With r2SCAN, we obtain for ZnGa<sub>4</sub>Al<sub>15</sub> (space group P4/mmm) a small-sphere absorption in water over the 400–700 nm range of 2.4 μm²/μm³ and a small-sphere absorption in water over the 700–1350 nm range of 1.0 μm²/μm³.
With HSE06, we obtain for ZrCo<sub>3</sub>Ge<sub>2</sub>Si<sub>2</sub> (space group Pm) (remark: doubtful: it relaxed to a cell whose proportions differ from the given one's by over 8%) a bulk modulus of 155 GPa.
Calculations on CsKSeF<sub>6</sub> (space group P312) with r2SCAN yield an a of 6.323 Å, a unit-cell parameter c of 5.876 Å, a theoretical density of 2.979 g/cm³ and a mean NN distance of 2.145 Å.
Calculations on RbLiHgTe2 (space group I-4m2) with HSE06 yield a calculated minimum direct band gap of 1.39 eV, a calculated band gap in the presence of spin-orbit coupling of 1.16 eV and a calculated minimum direct band gap with spin-orbit coupling of 1.16 eV.
Calculations on PbInSe2Br (space group P21/m) with r²SCAN+rVV10 yield a density-of-states mass m<sub>d</sub>* for holes of 2.2 m₀, an effective density of states at the valence band edge at room temperature of 7.9e+19 cm^-3 and an energy offset between the first and second valence bands of 0.12 eV.
Calculations on CrAl<sub>2</sub> (space group P6/mmm) with r2SCAN yield a softest optical mode frequency at q = 0 (negative if unstable) of -134.1 1/cm.
Calculations on YBiO2S (space group P21/m) with r2SCAN yield a modulus of rigidity (G) of 34.7 GPa, a modulus of elasticity of 92.0 GPa, a Poisson ratio of 0.33, a theoretical density of 6.54 g/cm³, a bulk modulus B of 86.1 GPa and a universal anisotropy index (5G_V/G<sub>R</sub> + K<sub>V</sub>/K<sub>R</sub> − 6) of 1.8.
Calculations on Ca3SeS2 (space group P-3m1) (at 300 K) with r2SCAN yield a 50% quantile of the κ<sub>L</sub>-weighted phonon frequency distribution of 95 1/cm and a 90% quantile of the κ<sub>L</sub>-weighted phonon frequency distribution of 179 1/cm.
With r²SCAN+rVV10, we obtain for InHf<sub>2</sub>Te<sub>4</sub> (space group P2/m) a n(Te 5p) per atom summed over filled states of 4.4 and a mean energy of the filled tellurium 5p states measured from the Fermi level of -3.61 eV.
Calculations on Ba<sub>2</sub>TiS<sub>4</sub> (space group P2<sub>1</sub>/c) with r²SCAN+rVV10 yield an E<sub>hull</sub> of 13 meV atom⁻¹, a crystal binding energy relative to isolated atoms of 5.22 eV atom⁻¹ and a theoretical density of 3.89 g/cm³.
With AM05, we obtain for Rb<sub>2</sub>CdF<sub>2</sub>Cl<sub>2</sub> (space group I4/mmm) an elastic Debye temperature θ<sub>D</sub> of 201.3 K.
With r²SCAN+rVV10, we obtain for Ba6N2Te3 (space group R-3c) (at 300 K) a median phonon mean free path for heat conduction of 13 nm, a median speed of heat-carrying phonons of 1.9 km s⁻¹ and a median heat-carrier lifetime of 7.1 ps.
With r2SCAN, we obtain for Ti2Nb3Zn2 (space group C2/m) (remark: metallic, and in good metals electrons carry most of the heat) a bulk/shear modulus ratio of 2.99, a compressional wave velocity of 5.14 km s⁻¹, a sound velocity v<sub>T</sub> (shear mode) of 2.47 km s⁻¹, an average elastic wave velocity v<sub>m</sub> of 2.78 km s⁻¹, a Debye temperature θ<sub>D</sub> of 324 K and a minimum lattice thermal conductivity κ<sub>min</sub> of 0.86 W/m-K.
Calculations on Sc<sub>4</sub>Bi<sub>3</sub>Te (space group Cmmm) with r²SCAN+rVV10 yield a calculated electronic band gap of 0.0 eV.
With r²SCAN with HSE06 band edges, we obtain for the interface between Co<sub>2</sub>Si and Si(001), with interfacial Ga (remark: this method failed its lab check) a Schottky barrier height for electrons of 0.53 eV and a Schottky barrier height for holes of 0.59 eV.
With PBEsol, we obtain for AlGeTaO6 (space group P4_2nm, No. 102) a hole conductivity effective mass (directional harmonic mean) of 1.620 m₀, a polycrystalline shear modulus in the Voigt-Reuss-Hill approximation of 129.5 GPa, a Young's modulus (Voigt–Reuss–Hill average) of 327.5 GPa, a C11 of 313.5 GPa and a C12 of 190.2 GPa.
With r2SCAN, we obtain for Y<sub>6</sub>CN<sub>2</sub>S<sub>2</sub> (space group C2/m) a Bader partial charge averaged over Y sites of 1.67 e, a Bader partial charge averaged over C sites of -2.30 e, a Bader partial charge averaged over N sites of -2.03 e and a Bader partial charge averaged over S sites of -1.61 e.
With r2SCAN, we obtain for Ti<sub>6</sub>NbBi (space group Amm2) a ⟨V<sub>Bader</sub>⟩(Ti) of 15.1 Å³, a ⟨V<sub>Bader</sub>⟩(Nb) of 25.1 Å³ and a ⟨V<sub>Bader</sub>⟩(Bi) of 30.0 Å³.
With r2SCAN, we obtain for ZrP2S6 (space group P42/m) a m* of holes parallel to the (001) plane of 1.9 m₀ and a hole effective mass along the c axis of 0.49 m₀.
With r²SCAN+rVV10, we obtain for C<sub>8</sub>H<sub>16</sub>N<sub>2</sub>O<sub>6</sub>Zn (space group P2<sub>1</sub>/c) a closest H–O contact distance of 0.98 Å, a closest H–C contact distance of 1.09 Å, a closest C–O contact distance of 1.25 Å, a closest N–C contact distance of 1.47 Å and a closest Zn–O contact distance of 2.01 Å.
Calculations on Ba3GaSb (space group C2/m) with r²SCAN+rVV10 yield a modulus of rigidity (G) of 10.3 GPa, a modulus of elasticity of 26.7 GPa, a Poisson ratio of 0.30, a theoretical density of 4.91 g/cm³, a bulk modulus B of 21.2 GPa and a universal anisotropy index (5G_V/G<sub>R</sub> + K<sub>V</sub>/K<sub>R</sub> − 6) of 0.97.
With HSE06, we obtain for Al<sub>2</sub>BiP (space group I-42d) a BTE-calculated a-axis lattice thermal conductivity κ<sub>L</sub> at room temperature at the HSE06 level of 24.18 W/m-K, a HSE06-BTE κ<sub>l</sub> ∥ b at room temperature of 24.18 W/m-K, a lattice thermal cond. κ<sub>latt</sub> ∥ c (T = 300 K, HSE06, Boltzmann eq.) of 20.44 W/m-K, a phonon mean free path at 50% cumulative lattice thermal conductivity at room temperature (BTE, HSE06) of 755.4 nm, a κ<sub>L</sub>,avg (300 K, isotopically pure, BTE, HSE06) of 22.93 W/m-K and a 4ph share of the total scattering rate of heat-carrying phonons at room temperature (HSE06 phonon BTE) of 8.8 %.
With r²SCAN+rVV10, we obtain for ordered KI<sub>0.2</sub>Br<sub>0.8</sub> (space group I4/mmm) an energy offset between the first and second valence bands of 0.00 eV.
With r2SCAN, we obtain for Sc<sub>2</sub>CrRu<sub>3</sub> (space group P6<sub>3</sub>/mmc) a small-sphere absorption in water over the 400–700 nm range of 11 μm²/μm³ and a small-sphere absorption in water over the 700–1350 nm range of 3.0 μm²/μm³.
Calculations on NaNbTe2 (space group P6_3/mmc, No. 194) with r²SCAN+rVV10 yield a ΔH<sub>f</sub> of -0.8 eV atom⁻¹.
Calculations on Mo<sub>4</sub>Al (space group I4/m) with r2SCAN yield a plasma frequency of 3.98 eV, a √⟨v_F²⟩ of 4.16 ×10⁵ m/s, a figure of merit ρ<sub>0λ</sub> of 13.9 ×10⁻¹⁶ Ω m², a minimum plasma frequency of 3.89 eV, a largest principal value of ω<sub>p</sub> of 4.16 eV and a ρ<sub>0λ</sub> along the best axis of 13.6 ×10⁻¹⁶ Ω m².
With r2SCAN, we obtain for benitoite-type KMgP<sub>3</sub>O<sub>9</sub> a zz component of the K electric-field-gradient tensor in its principal axis system of 2.58 ×10²¹ V/m², a η of the EFG at K of 0.00, a K NQCC (absolute value) of 3.77 MHz, a highest nuclear quadrupole resonance frequency of potassium of 1.88 MHz, a zz component of the Mg electric-field-gradient tensor in its principal axis system of -0.194 ×10²¹ V/m² and a η of the EFG at Mg of 0.00.
With HSE06, we obtain for a random solid solution of SiGe (Ge content 75.5%) (space group Fd-3m) a calculated band gap in the presence of spin-orbit coupling of 0.97 eV, a calculated minimum direct band gap of 1.59 eV and a calculated band-gap bowing of 0.20 eV.
With r²SCAN and r²SCAN+rVV10, we obtain for RbCu<sub>2</sub>TaSe<sub>4</sub> (space group Ama2) a refractive index for light polarized along the a axis of 2.303, a refractive index for light polarized along the b axis of 2.235 and an index of refraction for c-polarized light of 2.457.
Calculations on La<sub>2</sub>Rh<sub>2</sub>Pd (space group P4/mbm) with PBEsol (remark: without LO-TO splitting) yield a top zone-centre optical mode of 166 1/cm.
Calculations on the (110) surface plane of Sr<sub>2</sub>MnSi<sub>2</sub>O<sub>7</sub> (space group P-42<sub>1</sub>m) (Sr termination above 2 O, from the bulk band edges) with r²SCAN+U yield a surface ionization energy of 4.2 eV.
Calculations on MnTi<sub>4</sub>Se<sub>8</sub> (space group F-43m) with r2SCAN yield a plasma frequency of 1.13 eV, a √⟨v_F²⟩ of 1.48 ×10⁵ m/s, a figure of merit ρ<sub>0λ</sub> of 62.6 ×10⁻¹⁶ Ω m² and a transport spin polarization of 97 %.